Simulation summary

Crystal & Space group & Case & Theory & Result & experimental value \\
\hline
BiScSe3 & R3m & electrons & HSE06+SOC & Seebeck coefficient S at T = 600 K and doping concentration 1e+18 cm⁻³ -472 uV/K; Seebeck coefficient S at T = 600 K and doping concentration 1e+19 cm⁻³ -283 uV/K; Seebeck coefficient S at T = 600 K and doping concentration 1e+20 cm⁻³ -127 uV/K & - \\
HLiO$_{3}$PTl & C2 & - & r2SCAN+rVV10 & energy above hull (E$_{hull}$) 1 meV atom⁻¹; E$_{coh}$ 4.44 eV per atom; theoretical density 5.12 g/cm^3; ΔH$_{f}$ (incl. SOC) -1.782 eV per atom & density 4.91 g/cm³ (monoclinic, single crystal) \\